r2SCAN+rVV10 run on PbInCl3 (No. 148) finished: in-plane electron effective mass m*ab = 3.9 mₑ, me* along c = 0.60 mₑ
r2SCAN meta-GGA run on Au2Bi (No. 227) finished: minimum Au–Au interatomic distance = 2.84 Å, minimum Au–Bi interatomic distance = 3.33 Å
HSE06 hybrid DFT run on Cu2PdSnS4 (I-42m) finished: theoretical bandgap = 0.00 eV
r2SCAN meta-GGA run on Nd2SnS5 (Pbam) (remark: 4f levels left out) finished: theoretical bandgap = 0.19 eV
r2SCAN meta-GGA run on Ni12Al3Si (No. 123) finished: μ0M = 0.20 T, DOS spin polarization at EF = -65 %
r2SCAN+rVV10 run on C10H7N3S2 (No. 11) finished: energy above the convex hull = 294 meV per atom, E_coh per atom = 5.06 eV per atom, calculated density = 1.56 g/cm^3
BEEF-vdW run on CS2 (No. 60) finished: atomic volume = 32.2 Å³ per atom
r2SCAN meta-GGA run on YInSn (No. 63) finished: Vzz(Y) = 1.23 ×10²¹ V/m², EFG asymmetry parameter η at the Y site = 0.18, Vzz(In) = -1.31 ×10²¹ V/m², EFG asymmetry parameter η at the In site = 0.05, absolute value of the nuclear quadrupole coupling constant of indium = 24.5 MHz, position of the highest-frequency peak in the indium NQR spectrum = 4.08 MHz
r2SCAN meta-GGA run on Y3ScRh4 (No. 123) finished: theoretical bandgap = 0.00 eV
r2SCAN with HSE06 band edges run on Dy2OS2 (No. 62), dysprosium vacancy defect (Vac_Dy), 4c site (0.16, 0.25, 0.76), most favorable growth conditions for this defect (remark: further charges may be stable) finished: formation energy at the VBM for charge state +3 = 1.20 eV, formation energy at the VBM for charge state +2 = 1.86 eV, formation energy at the VBM for charge state +1 = 2.16 eV, formation energy at the VBM for charge state 0 = 3.80 eV, formation energy at the VBM for charge state -1 = 4.66 eV, formation energy at the VBM for charge state -3 = 6.84 eV
r2SCAN+U run on FeInF6 (No. 148) finished: mean atoms-in-molecules (AIM) basin volume for Fe = 7.2 Å³, mean atoms-in-molecules (AIM) basin volume for In = 11.1 Å³, mean atoms-in-molecules (AIM) basin volume for F = 15.1 Å³
r2SCAN+rVV10 run on K3RhCl6 (No. 14) finished: atomic volume = 25.6 Å³ per atom
r2SCAN with spin–orbit coupling run on C15H18O5S2 (No. 9) finished: spin splitting of the valence band = 0.00 meV, magnitude of the conduction-band spin splitting = 0.00 meV
r2SCAN+rVV10 run on C8H24Cl2N2O (No. 15) finished: bulk modulus B0 = 15 GPa
r2SCAN+rVV10 run on Ru2Pd3Sb5 (P21/m) finished: atomic volume = 19.3 Å³ per atom
HSE06 with spin–orbit coupling run on SbSiSe3 (No. 148) finished: number density of carriers of each sign without doping at 600 K = 3.9e+15 cm^-3, number density of carriers of each sign without doping at 900 K = 1.6e+17 cm^-3
PET-MAD-S 1.6 (machine-learned potential) run on Ti3Cu2Al (No. 123), neutral hydrogen interstitial (H_i), 24-atom supercell, elemental reference states finished: formation energy E_f = -0.24 eV
r2SCAN meta-GGA run on Nb4SnB2As (No. 187) finished: Vzz(Sn) = -27.7 ×10²¹ V/m², EFG asymmetry parameter η at the Sn site = 0.00, Vzz(B) = -0.02 ×10²¹ V/m², Vzz(As) = -4.54 ×10²¹ V/m², EFG asymmetry parameter η at the As site = 0.00, absolute value of the nuclear quadrupole coupling constant of arsenic = 34.2 MHz
r2SCAN meta-GGA run on ordered Mg0.75Zn0.25O (No. 15), substitutional lithium on the magnesium site (Li_Mg) (site 2 of 2), substituted fraction x = 1/12 (remark: doubtful: the moment doesn't fit the electron count, so bands are partly filled on this k-mesh) finished: net spin magnetisation per cell = 0.819 Bohr magnetons, largest on-site spin moment = 0.149 Bohr magnetons
r2SCAN meta-GGA run on Mo3Te3I (No. 148) finished: atomic volume = 27.2 Å³ per atom
r2SCAN meta-GGA run on Hf2AgGa (No. 225) finished: calculated density = 11.83 g/cm^3, average nearest-neighbor distance = 2.899 Å, lattice parameter along the a axis = 6.696 Å, mean bond length between the Hf site and its 8 nearest neighbours = 2.899 Å
r2SCAN meta-GGA run on Fe2Ga3N5 (No. 5) finished: maximum magnetic moment on an individual atom = 3.41 Bohr magnetons, μ0M = 0.00 T, energy of the lowest non-ferromagnetic order relative to the ferromagnetic state = -449 meV per magnetic atom
r2SCAN meta-GGA run on ordered Ba0.5Sr0.5Pd (No. 38) finished: ħω_p = 1.47 eV, r.m.s. Fermi speed = 4.30 ×10⁵ m/s, product of resistivity and mean free path = 108 ×10⁻¹⁶ Ω m², minimum plasma frequency = 1.04 eV, max. plasma freq. = 1.96 eV, best-axis ρλ = 61.7 ×10⁻¹⁶ Ω m²
DFT-LDA run on MgIn2 (10-10) surface (No. 189), 4.8 Å thin film finished: work function φ = 3.67 eV
rVV10 run on TiZr2Se3S3 (No. 1) finished: lowest Γ-point phonon frequency excluding acoustic modes (imaginary reported as negative) = 59.69 cm⁻¹
r2SCAN meta-GGA run on NaH2F3 (No. 62) finished: minimum H–F interatomic distance = 1.00 Å, minimum Na–F interatomic distance = 2.27 Å
r2SCAN meta-GGA run on Ca2AgSbS4 (No. 42) finished: average electron effective mass = 0.48 mₑ
r2SCAN with HSE06 band edges run on YAM (Y4Al2O9), native yttrium interstitial (Y_i) finished: emission bandwidth at 300 K for hole capture by a center of charge +2 = 0.73 eV
r2SCAN+rVV10 run on K8OI3Cl3 (R-3m) finished: minimum K–O interatomic distance = 2.63 Å, minimum K–Cl interatomic distance = 3.12 Å, minimum K–I interatomic distance = 3.43 Å
r2SCAN with spin–orbit coupling run on FeTi3S6 (No. 148) finished: μ₀M_spin = 0.15 T; vs observed: FeTi3S6 (phase not stated): saturation moment per atom = 0.21 μB (saturation moment, per intercalated metal atom)
r2SCAN meta-GGA run on Cu13Fe2Ge2S16 (P-43m) finished: minimum Fe–S interatomic distance = 2.23 Å, minimum Cu–S interatomic distance = 2.25 Å, minimum Ge–S interatomic distance = 2.25 Å
GAM run on LiGeBiS3 (No. 156) finished: average electron effective mass = 0.40 mₑ